| crystal | symmetry | case | functional | remark | result |
|---|---|---|---|---|---|
| LiSeAsS | Cm | Si_As defect, 1 of 8 replaced | DFT-PBEsol | - | lattice parameter a 5.298 angstrom; cell parameter along the b axis 5.255 angstrom; c 5.588 angstrom; atomic volume change ΔΩ/Ω0 -0.875 % |
| CdC4N2H4Cl2 | C2/m | V_Cd defect | r2SCAN+rVV10 with HSE06 band edges | further charges may be stable | (2+/+) thermodynamic transition level above the valence band edge 0.37 eV; (2+/+) thermodynamic transition level below the conduction band edge 3.48 eV; (+/0) thermodynamic transition level above the valence band edge 1.05 eV; (+/0) thermodynamic transition level below the conduction band edge 2.79 eV; (0/-) thermodynamic transition level above the valence band edge 1.31 eV; (0/-) thermodynamic transition level below the conduction band edge 2.54 eV |
| AuHg3Br | R-3m | - | r2SCAN+rVV10 | - | Au 5d PDOS per atom integrated over occupied states 9.7; occupied Au 5d band centre relative to EF -4.52 eV; Hg 5d PDOS per atom integrated over occupied states 10; occupied Hg 5d band centre relative to EF -6.74 eV; Br 4p PDOS per atom integrated over occupied states 5.7; occupied Br 4p band centre relative to EF -2.40 eV |
| MnAu3Sn4 | P-3m1 | - | DFT-r2SCAN | - | largest site-resolved magnetic moment 3.89 μB; saturation magnetic polarisation Js 0.25 T; absolute value of the spin polarization at EF 4 %; energy gain of the FM state over the most stable alternative spin configuration 20 meV per magnetic atom |
| Al5C3N | P6_3mc | H_i defect, growth conditions giving the lowest defect formation energy | r2SCAN with HSE06 band edges | further charges may be stable | formation energy in the +1 charge state with the Fermi level at the valence band maximum 0.29 eV; formation energy in the -1 charge state with the Fermi level at the valence band maximum 2.48 eV |
| zirconium nitride fluoride(011) surface | P2_1/c | F-terminated, with ZrN2 beneath | DFT-r2SCAN | - | mean in-plane tensile surface stress 0.7 N/m |
| Y3N2F2 | Cmcm | - | r2SCAN+D4 | the magnetic order is undecided | largest site-resolved magnetic moment 0.08 μB; saturation magnetic polarisation Js 0.06 T; absolute value of the spin polarization at EF 44 % |
| C18H12Lu2O14 | P-1 | S_O defect, Wyckoff site 2i, x = 0.25, y = 0.99, z = 0.61 | DFT-HSE06 | - | (+/0) thermodynamic transition level above the valence band edge 0.72 eV; (+/0) thermodynamic transition level below the conduction band edge 3.60 eV |
| Sc2Rh4Ni2BC | P4/mmm | (2+2) SL | SevenNet-0 (machine-learned potential) | - | mean atomic volume 13.4 Å^3/atom |
| Cu3PdCl8 | C2/m | - | DFT-HSE06 | - | calculated E_gap 2.32 eV |
| CsRbCu2SSe | Amm2 | - | HSEsol | - | calculated lowest direct band-gap energy E_dir 2.585 eV |
| La2Bi2OS4F | P-4m2 | - | DFT-r2SCAN | - | average Bader charge of La 2.11 e; average Bader charge of Bi 1.13 e; average Bader charge of O -1.34 e; average Bader charge of S -1.08 e; average Bader charge of F -0.82 e |
| Mg3(BO3)2 | Pnnm | Be on B's site | r2SCAN with HSE06 band edges | - | (+/0) thermodynamic transition level above the valence band edge 0.55 eV; (+/0) thermodynamic transition level below the conduction band edge 6.71 eV; (0/-) thermodynamic transition level above the valence band edge 1.61 eV; (0/-) thermodynamic transition level below the conduction band edge 5.66 eV |
| Ba2SrZn3 | P4/mmm | - | DFT-r2SCAN | - | E_form -0.16 eV/atom |
| cesium aluminum molybdate | P-3m1 | - | DFT-r2SCAN | - | Vzz at the Cs nucleus -1.96 ×10²¹ V/m²; electric field gradient asymmetry η at the cesium nucleus 0.00; magnitude of CQ(Cs) 0.163 MHz; highest ν_NQR(Cs) 0.035 MHz; Vzz at the Al nucleus -0.02 ×10²¹ V/m²; electric field gradient asymmetry η at the aluminum nucleus 0.00 |
| NbB2/GaN(10-10) Schottky junction | - | - | r2SCAN with HSE06 band edges | this method failed its lab check | Ec − EF at the interface 0.72 eV; EF − Ev at the interface 2.43 eV |
| melt-quenched amorphous Ge10Se90 | - | - | r2SCAN+rVV10 | a learned potential made the glass | cv (harmonic, 100 K) 0.226 J/(g K); cv (harmonic, 150 K) 0.266 J/(g K); cv (harmonic, 200 K) 0.286 J/(g K); cv (harmonic, 250 K) 0.296 J/(g K); cv (harmonic, 300 K) 0.303 J/(g K); cv (harmonic, 400 K) 0.309 J/(g K) |
| Ga2Sb4N3As3 | Pmm2 | - | PET-OMAD-S (machine-learned potential) | - | frequency of the lowest Γ-point optical mode (negative values denote imaginary frequencies) -293.2 cm⁻¹ |
| NaCu3O2 | Ibam | temperature: 300 | r2SCAN+U | - | maximum directional κL at room temperature from the r2SCAN+U phonon Boltzmann transport equation 4.62 W m-1 K-1; r2SCAN+U BTE mean phonon thermal conductivity at room temperature neglecting phonon-isotope scattering 3.54 W m-1 K-1; relative weight of four-phonon processes in the scattering of heat-conducting phonons at room temperature (r2SCAN+U Boltzmann transport) 26.9 %; MFP above which phonons contribute half of κL at room temperature from the Boltzmann transport equation with r²SCAN+U 9.2 nm; κph,a (300 K, r2SCAN+U BTE) 2.37 W m-1 K-1; b-axis lattice thermal conductivity κl at room temperature from Boltzmann transport theory at the r²SCAN+U level 3.54 W m-1 K-1 |
| YAl7N8 | Cm | Mg on Al's site, site 2a at 0.1 0 0.67 | r2SCAN with HSE06 band edges | further charges may be stable | (0/-) thermodynamic transition level above the valence band edge 1.00 eV; (0/-) thermodynamic transition level below the conduction band edge 3.53 eV |
| c-boron nitride | - | H_i-Si_B pair | DFT-HSE06 | - | (2+/0) thermodynamic transition level above the valence band edge 2.48 eV; (2+/0) thermodynamic transition level below the conduction band edge 3.32 eV |
| Te8S | C2 | - | r2SCAN+rVV10 | - | magnetic moment per atom 0.00 Bohr magnetons per atom |
| Pt3Ag2Au4 | C2/m | - | r2SCAN+rVV10 | - | shear modulus μ 47 GPa; Young modulus 131 GPa |
| Sr2GaRuO6 | C2/m | 99Ru Mössbauer spectrum | DFT-r2SCAN | - | isomer shift (IS) at the Ru site relative to Ru metal 0.02 mm/s; eQV_zz(Ru) 0.02 mm/s; Vzz at the Ru nucleus 0.27 ×10²¹ V/m²; electric field gradient asymmetry η at the ruthenium nucleus 0.56 |